Simulation summary

- cubic lutetium dihydride: GGA-PBEsol cell volume (12 atoms) 121.7 Å³, volume per atom 10.15 Å³
- cubic lanthanum dihydride: optB86b-vdW unit cell volume (12 atoms) 178.4 Å³
- hcp Co (P63/mmc): MEAM (force field) cell volume 22.10 Å³, number of atoms in the cell 2, volume per atom 11.05 Å³
- tau-MnAl (P4/mmm): HSE (remark: doubtful) unit cell volume 30.46 Å³, number of atoms in the cell 2
- HgBe2STe2 (P3m1): GGA-PBE cell volume 143.8 Å³, number of atoms in the cell 6, volume per atom 23.96 Å³
- Sc₂SiGeSe₆ (R3): r2SCAN+D3(BJ) cell volume (hexagonal axes) 734.3 Å³, number of formula units Z 3
- Sr2ZrPdO6 (Fm-3m): mBEEF unit cell volume 523.2 Å³, number of atoms in the cell 40
- MoCuNi₂ (I4/mmm): PET-OMat-S (machine-learned potential) unit-cell volume 97.16 Å³, number of atoms in the cell 8
- Hf₃GeO₈ (P2): r²SCAN volume of the conventional unit cell (Z = 1) 135.4 Å³
- Co4FeNi3 (Im-3m): LDA unit cell volume 163.9 Å³, number of formula units Z 2, volume per atom 10.25 Å³
- WSSe (P-6m2): LDA unit-cell volume (6 atoms) 109.5 Å³
- Bi₄Si₃O₁₂ (bismuth orthosilicate) (I4̄3d): r2SCAN+rVV10 conventional cell volume 1075 Å³, number of formula units Z 4
- NaSbSe₂ (P2/c): GGA-PBE unit cell volume 449.7 Å³, number of atoms in the cell 16, volume per atom 28.11 Å³
- Zn₂Y₆Ga₃Si (I4mm): HSE12+SOC conventional cell volume (Z = 2) 539.7 Å³
- CsKNpF6 (P-31c): r2SCAN+U unit cell volume 443.9 Å³, number of atoms in the cell 18, volume per atom 24.66 Å³
- Mo5NiRh6 (Immm): r²SCAN volume of the unit cell (Z = 2) 338.9 Å³
- Ba₂SrInO (P4/mmm): BLYP unit-cell volume 168.8 Å³, number of atoms in the cell 5
- BaGaN (Cmcm): r2SCAN+rVV10 unit-cell volume 268.0 Å³, number of atoms in the cell 12, volume per atom 22.33 Å³
- RbNaTa4O12 (F-43m): MACE-MPA-0 (machine-learned potential) cell volume V (72 atoms) 1195 Å³
- Cs₂AgGaBr₆ (P2₁/m): r2SCAN+rVV10 unit cell volume (20 atoms) 716.0 Å³
- PdNiGe₂ (Pmn2₁): GGA-PBE volume of the unit cell 121.9 Å³, number of atoms in the cell 8
- Pb₃GeO₅ (P2₁): r2SCANh unit cell volume (18 atoms) 309.8 Å³
- CoNiAgAl₃ (I4/mmm): r²SCAN unit cell volume (Z = 4) 313.5 Å³
- MgTaPt₆ (P4/mmm): r²SCAN unit cell volume (Z = 1) 123.0 Å³
- SiC2N4 (Pn-3m): PET-OMAD-S (machine-learned potential) cell volume 297.0 Å³, number of formula units Z 2
- Ca2RhB10 (Pbam): r²SCAN unit-cell volume 271.4 Å³, number of atoms in the cell 26
- HfZnGa₂ (P4/mmm): LDA unit cell volume 61.65 Å³, number of formula units Z 1
- TaRuCo (P63/mmc): LDA cell volume 79.12 Å³, number of formula units Z 2
- monoclinic BaBiO3 (C2/m): GGA-PBEsol volume of the unit cell 327.3 Å³, number of atoms in the cell 20
- SrCa2Te3 (P-3m1): WC unit cell volume (6 atoms) 197.3 Å³
- ordered BiI₀.₅Br₀.₅ (C2/m): r2SCAN+D4 conventional cell volume (16 atoms) 622.9 Å³
- Hf5TiN5 (C2/m): r²SCAN unit cell volume 269.5 Å³, number of formula units Z 2